First-principles data

Mo$_2$CuRh (space group Pmm2) / DFT-r2SCAN / cell volume: 56.24 Å³ / number of atoms in the cell: 4
MgAgSb (space group I-4c2) / r2SCAN+rVV10 / cell volume: 1060 Å³ / number of formula units Z: 16 / volume per atom: 22.09 Å³
AgAlS2 (space group P3m1) / optB88-vdW / cell volume (Z = 1): 75.02 Å³
VGe$_2$ (space group P6$_2$22) / SCAN / cell volume: 128.7 Å³ / number of atoms in the cell: 9
AgCNSe (space group Pnnm) / DFT-r2SCAN / cell volume: 357.0 Å³ / number of formula units Z: 4
Au$_2$CuSn$_3$ (space group P6$_3$/mmc) / MACE-MPA-0 (machine-learned potential) / cell volume (Z = 2): 268.1 Å³
K$_2$ThCu$_2$S$_4$ (space group C2/m) / DFT-PBEsol / cell volume: 402.3 Å³ / number of formula units Z: 2 / volume per atom: 22.35 Å³
RaSn$_2$O$_5$ (space group P2$_1$/c) / DFT-HSE06 / cell volume (32 atoms): 486.1 Å³
tetradymite-type Sb$_2$Te$_2$Se (space group R$\bar{3}$m) / r2SCAN+rVV10 / cell volume (hexagonal axes): 465.8 Å³ / number of formula units Z: 3 / volume per atom: 31.05 Å³
NbWS$_2$Te$_2$ (space group P$\bar{6}$m2) / PBE+D3(BJ) / cell volume (Z = 1): 125.8 Å³
ZnB12O14(OH)10 (space group P2_1/c, monoclinic) / AM05 / cell volume (Z = 2): 851.6 Å³
ZrV$_3$ (space group P4/nmm) / AM05 / cell volume (Z = 2): 123.9 Å³
davemaoite (CaSiO$_3$) (space group Pm$\bar{3}$m) / SCAN / cell volume (5 atoms): 45.52 Å³
Pt2Mo-type VNi2 (space group Immm) / DFT-PBEsol / cell volume (Z = 2): 65.88 Å³
TiAgB (space group Cmcm) / DFT-PBEsol / cell volume (12 atoms): 147.6 Å³
NbMo$_3$C$_2$N$_2$ (space group Pm) / PET-MAD-S 1.6 (machine-learned potential) / cell volume: 85.05 Å³ / number of formula units Z: 1
FeCoNiGa (space group F$\bar{4}$3m) / DFT-r2SCAN / cell volume: 187.8 Å³ / number of atoms in the cell: 16
EuMoN$_2$ (space group R$\bar{3}$m) / DFT-PBE / cell volume (hexagonal axes): 147.7 Å³ / number of atoms in the cell: 12
Li$_3$Au (space group Fm$\bar{3}$m) / DFT-PBEsol (remark: doubtful) / cell volume (Z = 4): 239.6 Å³
wurtzite GaN (space group P6$_3$mc) / vdW-DF2 / cell volume: 50.42 Å³ / number of atoms in the cell: 4 / volume per atom: 12.61 Å³
NbWO$_5$ (space group I4mm) / DFT-PBEsol / cell volume: 256.4 Å³ / number of formula units Z: 2
Os$_2$VAl (space group P4/mmm) / DFT-r2SCAN / cell volume: 53.92 Å³ / number of formula units Z: 1
Ce$_2$NpZrN$_4$ (space group P2/m) / DFT-r2SCAN / cell volume: 117.4 Å³ / number of atoms in the cell: 8 / volume per atom: 14.68 Å³
AgAlTe$_2$ (space group P$\bar{4}$m2) / DFT-r2SCAN / cell volume (4 atoms): 122.8 Å³ / volume per atom: 30.71 Å³